CsBiTe2 (R-3m) by r2SCAN+rVV10 → bulk modulus 29 GPa
Na$_2$SnIr$_2$S$_6$ (C2/m, #12) by DFT (r2SCAN) → volume 20.4 Å³ per atom